DFT results

Formula, Space group, Method, Result
Ca(HSeO4)2·H2O, No. 14, r2SCAN+rVV10, unit cell volume (Z = 4) 690.6 Å³; volume per atom 10.79 Å³
ScAg2Zn, No. 63, PET-OMat-S (machine-learned potential), unit cell volume 292.1 Å³; number of formula units Z 4
BiSbSeTe2, No. 160, PET-OMat-S+D3(BJ) (machine-learned potential), "unit cell volume (hexagonal axes, 30 atoms) 927.9 Å³"
YTiB4, Pmmm, DFT (PBEsol), unit cell volume (6 atoms) 60.67 Å³; volume per atom 10.11 Å³
CdZnAl4O8, No. 216, DFT-LDA, unit cell volume (56 atoms) 547.1 Å³
Bi2InGaO6, No. 187, DFT (PBEsol), unit cell volume 143.5 Å³; number of atoms in the cell 10
ZrCu2Ni2Ga, No. 44, DFT (PBEsol), unit cell volume 156.2 Å³; number of atoms in the cell 12
NaIn2I2Cl, No. 15, DFT (PBEsol), unit cell volume 766.9 Å³; number of formula units Z 4
Pd2Rh2Cu, No. 63, DFT (PBEsol), unit cell volume 270.5 Å³; number of formula units Z 4; volume per atom 13.53 Å³
CuHg2InTeS3, P1, HISS+SOC, unit cell volume (8 atoms) 201.0 Å³
La3Pt2, No. 148, DFT (PBEsol), unit cell volume (hexagonal axes) 1201 Å³; number of atoms in the cell 45
LaScS2, P4/mmm, DFT (r2SCAN), unit cell volume (4 atoms) 89.11 Å³
BiMo2O7, No. 11, r2SCAN+rVV10, unit cell volume (40 atoms) 542.4 Å³; volume per atom 13.56 Å³
ZrTiNi, P4/nmm, PET-OMat-S (machine-learned potential), unit cell volume 99.39 Å³; number of formula units Z 2
C7H5As, No. 7, rVV10, unit cell volume (26 atoms) 317.0 Å³
HfNbCr, Imma, DFT (r2SCAN), unit cell volume (12 atoms) 215.2 Å³
CsMgTiI6, No. 5, r2SCAN+U+rVV10, unit cell volume 810.2 Å³; number of formula units Z 2
C4H7N9, No. 14, r2SCAN+rVV10, unit cell volume (80 atoms) 739.2 Å³; volume per atom 9.240 Å³
CrTiTe4, No. 10, r2SCAN+rVV10, unit cell volume 164.6 Å³; number of atoms in the cell 6; volume per atom 27.44 Å³
Rh3H8, No. 139, DFT (r2SCAN), unit cell volume 294.4 Å³; number of formula units Z 4
Eu2AgAlSn2, P3m1, r2SCAN+rVV10, unit cell volume 152.5 Å³; number of formula units Z 1; volume per atom 25.41 Å³
LaScSi, No. 129, DFT (PBEsol), unit cell volume (6 atoms) 145.3 Å³
PbZn4Se2Te3, No. 160, DFT (PBEsol), "unit cell volume (hexagonal axes, Z = 3) 858.5 Å³"
Na2U2SnSe6, C2/m, r2SCAN+rVV10, unit cell volume (Z = 2) 617.8 Å³